Calculated properties

According to LDA, fluorite-type cobalt disilicide has a volume of the unit cell of 146.7 Å³, a number of atoms in the cell of 12 and a volume per atom of 12.22 Å³. At the r2SCAN+rVV10 level, barium praseodymium gallium selenide (Ba2PrGaSe5) (Cmc21, #36) shows a volume of the unit cell of 1081 Å³ and a number of atoms in the cell of 36. At the HSE06 level, Mn2FePd9 intermetallic (P-3m1, #164) shows a volume of the unit cell (12 atoms) of 178.4 Å³. At the HSE06 level, Ni4Ga3Ge (P4/mmm) shows a volume of the unit cell (Z = 1) of 96.91 Å³ and a volume per atom of 12.11 Å³. At the PET-OMat-S (machine-learned potential) level, Ta2Mo (P4/nmm) shows a volume of the unit cell (Z = 2) of 104.0 Å³. At the HSE12 level, Hf2Fe2IrRhAl2 (P-4m2, #115) shows a volume of the unit cell (Z = 1) of 115.3 Å³ and a volume per atom of 14.42 Å³. According to PET-OMat-S (machine-learned potential), barium iron zirconium oxide (BaFe2ZrO6) (R3, #146) has a volume of the unit cell (hexagonal axes, Z = 3) of 386.2 Å³ and a volume per atom of 12.87 Å³. According to PET-OMAD-S (machine-learned potential), Ti3Mo3Si4 (Amm2) has a volume of the unit cell (20 atoms) of 286.4 Å³. At the optB86b-vdW level, Rb2Cu2TiS4 (P42/mcm) shows a volume of the unit cell of 407.3 Å³ and a number of formula units Z of 2. According to MACE-MPA-0 (machine-learned potential), rubidium iron oxide (Rb3FeO4) (I4/mmm, #139) has a volume of the unit cell of 327.6 Å³ and a number of atoms in the cell of 16. According to r²SCAN, Zr11Os4 intermetallic (Fm-3m, #225) has a volume of the unit cell (Z = 8) of 2446 Å³. According to r²SCAN, Sc2TcH2 (I4/mmm) has a volume of the unit cell of 123.6 Å³, a number of formula units Z of 2 and a volume per atom of 12.36 Å³.